DFT results

CsGaI4 (I-4)
functional: r2SCAN+rVV10
⟨q_Bader⟩(Cs): 0.85 e
⟨q_Bader⟩(Ga): 1.05 e
⟨q_Bader⟩(I): -0.47 e

Ca2Rh2Sb (C2/c)
functional: r²SCAN
⟨q_Bader⟩(Ca): 1.36 e
⟨q_Bader⟩(Rh): -1.17 e
⟨q_Bader⟩(Sb): -0.38 e

ScMg14In (P4/mmm)
functional: r²SCAN
⟨q_Bader⟩(In): -2.16 e

Cs3Rb2NpS6 (C2/m)
functional: r2SCAN+rVV10
⟨q_Bader⟩(Cs): 0.79 e
⟨q_Bader⟩(Rb): 0.80 e
⟨q_Bader⟩(Np): 2.03 e
⟨q_Bader⟩(S): -1.00 e

Ba2LuAg5S6 (C2/m)
functional: r²SCAN
⟨q_Bader⟩(Ag): 0.34 e
⟨q_Bader⟩(Ba): 1.48 e
⟨q_Bader⟩(Lu): 2.01 e
⟨q_Bader⟩(S): -1.12 e

Y3Mg3IrPdCu (P-6)
functional: r²SCAN
⟨q_Bader⟩(Y): 1.57 e
⟨q_Bader⟩(Mg): 1.33 e
⟨q_Bader⟩(Ir): -3.25 e
⟨q_Bader⟩(Pd): -2.45 e
⟨q_Bader⟩(Cu): -2.99 e

Ba2CoNi4Ge4 (C2/m)
functional: r²SCAN
⟨q_Bader⟩(Ba): 1.26 e
⟨q_Bader⟩(Co): 0.21 e
⟨q_Bader⟩(Ni): -0.31 e
⟨q_Bader⟩(Ge): -0.38 e

LaPtCuIn5 (Imm2)
functional: r²SCAN
⟨q_Bader⟩(La): 1.57 e
⟨q_Bader⟩(Pt): -1.46 e
⟨q_Bader⟩(Cu): -0.55 e
⟨q_Bader⟩(In): 0.09 e